DFT results

Formula & Symmetry & Case & Method & Remark & Result \\
\hline
UCu$_{3}$K$_{2}$S$_{5}$ & Cmcm & - & DFT (r2SCAN) & - & average on-site harmonic force constant for potassium 30 N/m; average on-site harmonic force constant for copper 61 N/m; average on-site harmonic force constant for uranium 231 N/m; average on-site harmonic force constant for sulfur 107 N/m \\
Mg4Se3S & Pm-3m & at 300 K & DFT (r2SCAN) & - & third- to second-order force ratio F$_{3}$/F$_{2}$ in percent at classical thermal displacements 18; percentage share of four-phonon interactions in the scattering of heat-conducting phonons 17; coherence contribution to lattice thermal conductivity in percent 4 \\
C$_{13}$H$_{11}$Cl$_{2}$N$_{2}$Sb & P2$_{1}$/m & - & DFT (r2SCAN) & - & r2SCAN-calculated gap in the absence of spin-orbit effects 2.19 eV \\
YLa$_{3}$As$_{4}$ & Cmmm & - & hybrid DFT (HSE06) & - & calculated band gap 0.0 eV \\
Al$_{3}$Pd$_{2}$Yb & P6/mmm & Al$_{\mathrm{i}}$ migration, path: the easiest & r²SCAN on a learned potential's paths & - & diffusion barrier 1.13 eV \\
Sc2TiNi4Si4 & Immm & - & DFT (r2SCAN) & - & 3d-projected local density of states at the Fermi level per eV per scandium atom 0.52; 3d-projected local density of states at the Fermi level per eV per titanium atom 1.20; 3d-projected local density of states at the Fermi level per eV per nickel atom 0.59; 3p-projected local density of states at the Fermi level per eV per silicon atom 0.30 \\
InPt$_{2}$Cr & P4/mmm & - & PBEsol+DMFT & - & largest paramagnetic-state d-shell local moment at long times 4.241 μ_B; largest instantaneous d-shell magnetic moment 4.341 μ_B \\
trigonal magnesium bromide (0001)/tetragonal HgCdTe$_{2}$ (112) [zincblende (110)], lattice match 3 & - & - & r²SCAN+rVV10 & - & ideal work of separation (W$_{sep}$) 0.147 J/m²; minimum atom–atom distance between film and substrate 3.80 Å; interface dipole potential step ΔV -0.0888 eV \\
ZnCdGeSe$_{4}$ & I$\bar{4}$ & uniaxial strain ε = -2.4% along [100] & DFT-PBEsol & - & minimum optical phonon frequency ω$_{min}$ at the Γ point (imaginary modes negative) 61.10 cm^-1 \\
HfSi on Ge(001) & - & - & DFT (r2SCAN) & - & interface energy 1.23 J/m² \\
AlNi$_{6}$Mn & P4/mmm & - & DFT (r2SCAN) & - & ε″ (interband, 0.5 eV) 37; ε″ (interband, 0.75 eV) 43; ε″ (interband, 1 eV) 35; ε″ (interband, 1.25 eV) 29; ε″ (interband, 1.5 eV) 22; ε″ (interband, 2 eV) 29 \\
Rb2TaNbO6 & Fm-3m & - & r²SCAN shifted to the HSE06 gap & - & direct absorption edge (α = 10 μm⁻¹) 3.83 eV; α$_{direct}$ at λ = 589 nm 0.00 per μm; theoretical maximum power conversion efficiency of a 0.5 μm thick solar cell from direct absorption 0.9 % \\
CrNb$_{8}$ & I4/mmm & - & r²SCAN+rVV10 & - & D(E) averaged from about 0.2 eV below to about 0.2 eV above E$_{F}$ 1.280 states/eV per atom \\
Ni$_{2}$NbSi$_{2}$ & I4/mmm & - & DFT (r2SCAN) & - & phonon-limited in-plane resistivity ρ$_{ab}$ at 300 K 32.86 μΩ·cm; phonon-limited resistivity along the c axis at 300 K 20.84 μΩ·cm; λ$_{ep}$ 0.297; electron MFP at 300 K 5.652 nm \\
AuPt$_{2}$Ge$_{4}$ & C2/m & - & DFT (r2SCAN) & - & lightness (L*) 82; CIELAB red-green coordinate a* 2; yellowness (b*) 3; CIELAB chroma C* 3 \\
interstitial Cl at the Al(001)/Ge(001) interface & - & 1.55×10¹⁴ cm⁻² & DFT (r2SCAN) & another sort of site lies lower; a lone dopant may differ; an idealized interface; this method failed its lab check & interstitial site energy in the bulk-like region of Ge, referenced to the main interfacial site 2.17 eV; interfacial interstitial energy relative to the main interface site 0.00 eV; energy of the substitutional solute in the first atomic layer on the Al side, relative to the primary interface site 0.12 eV; interstitial site energy in the bulk-like region of Al, referenced to the main interfacial site 2.99 eV; relative energy when substituting for Al in the bulk-like region of Al (main interface site = 0) 1.54 eV \\
Ti$_{2}$Hf & P$\bar{6}$m2 & - & hybrid DFT (HSE06) & - & volume per atom 19 Å3/atom \\
Sc$_{2}$S$_{3}$ (scandium(III) sulfide) & C2/m & P-on-S substitution (PS), crystallographic position 8j, x/a = 0.25, y/b = 0.34, z/c = 0.76 & r²SCAN with HSE06 band edges & - & zero-phonon line for electron capture in charge state 0 1.18 eV; reorganization energy for electron capture by the q = 0 defect 0.49 eV; average phonon energy for electron capture in charge state 0 34 meV; lower bound on the HR factor for electron capture at charge 0 14.3; classical NMP barrier (e⁻ capture, initial charge state 0) 0.24 eV; PL peak position for radiative electron capture by the 0 charge state 0.68 eV \\
BaTa$_{2}$O$_{11}$P$_{2}$ & R$\bar{3}$m & - & DFT (r2SCAN) & - & volume per atom 15 Å3/atom \\
Zn$_{4}$AuZr & P6/mmm & - & DFT (LDA) & - & D(E) averaged from about 0.2 eV below to about 0.2 eV above E$_{F}$ 0.407 states/eV per atom \\
Al$_{4}$CuBa$_{2}$Si$_{3}$ & P$\bar{4}$m2 & - & DFT (r2SCAN) & - & ω$_{p}$ 3.34 eV; root-mean-square Fermi velocity 5.71 ×10⁵ m/s; ρ$_{0λ}$ product 28.3 ×10⁻¹⁶ Ω m²; min. plasma freq. 1.36 eV; highest plasma frequency ω$_{p}$ in any direction 3.97 eV; resistivity × MFP along the best axis 20.5 ×10⁻¹⁶ Ω m² \\
VMnCuO$_{4}$ & Cmcm & - & r²SCAN+U & - & C$_{44}$ 40.9 GPa; C$_{55}$ 38.1 GPa; C$_{66}$ 30.4 GPa \\
CdI2-type hafnium diselenide & - & - & HSE06+D3(BJ) & - & volume per atom 23 Å3/atom \\
Ir$_{3}$Hf & Pm$\bar{3}$m & - & hybrid DFT (HSE06) & - & D(E) averaged from about 0.2 eV below to about 0.2 eV above E$_{F}$ 0.481 states/eV per atom; mean Fermi velocity ⟨v$_{F}$⟩ 6.158 10⁵ m/s; G$_{Hill}$ 193.0 GPa; aggregate Young's modulus Y (VRH) 479.0 GPa; single-crystal elastic constant C11 492.8 GPa; single-crystal elastic constant C12 216.2 GPa \\